Calculated properties

r2SCAN with HSE06 band edges run on Hf2ON2 (I4/mmm), O vacancy (remark: further charges may be stable) finished: emission linewidth at 300 K for hole capture by the 0 charge state = 0.39 eV
r2SCAN with HSE06 band edges run on cubic zinc indium sulfide, vacancy on the Zn sublattice (V_Zn) (remark: further charges may be stable) finished: emission linewidth at 300 K for hole capture by the +1 charge state = 0.48 eV
r2SCAN with HSE06 band edges run on 4H-silicon carbide, B substitutional on C (B_C), site 2a at 0 0 0.19 finished: emission linewidth at 300 K for electron capture by the 0 charge state = 0.34 eV
r2SCAN with HSE06 band edges run on Ti2Ir2BiAs (Pm), C substitutional on As (C_As), site 1a at 0.99 0 0.51 (remark: further charges may be stable) finished: emission linewidth at 300 K for electron capture by the 0 charge state = 0.32 eV
DD-RSH-CAM run on Y6MoO12 (R-3), H at an interstitial site (H_i) (remark: further charges may be stable) finished: emission linewidth at 300 K for hole capture by the 0 charge state = 0.74 eV
r2SCAN with HSE06 band edges run on PtIn6Ge2O9 (Fm-3m), Pt on Ge's site finished: emission linewidth at 300 K for hole capture by the -2 charge state = 0.32 eV
r2SCAN with HSE06 band edges run on Sr3GaN3 (P63/m), N on Ga's site finished: emission linewidth at 300 K for hole capture by the 0 charge state = 0.38 eV
r2SCAN+rVV10 with HSE06 band edges run on CuAu-type InGaAs2, As on the Ga site (As_Ga) finished: emission linewidth at 300 K for hole capture by the 0 charge state = 0.19 eV
r2SCAN with HSE06 band edges run on pectolite (NaCa2Si3O8(OH)), Si self-interstitial (Si_i) finished: emission linewidth at 300 K for hole capture by the +1 charge state = 0.95 eV
r2SCAN with HSE06 band edges run on high-temperature yttrium borohydride, Zr substitutional on Y (Zr_Y) (remark: further charges may be stable) finished: emission linewidth at 300 K for hole capture by the 0 charge state = 0.69 eV
r2SCAN with HSE06 band edges run on double perovskite Ba2ScSbO6, vacancy on the O sublattice (V_O) (remark: further charges may be stable) finished: emission linewidth at 300 K for electron capture by the +1 charge state = 0.69 eV
r2SCAN with HSE06 band edges run on ZnSiAsP (I212121), Co on Zn's site (remark: further charges may be stable) finished: emission linewidth at 300 K for hole capture by the -1 charge state = 0.24 eV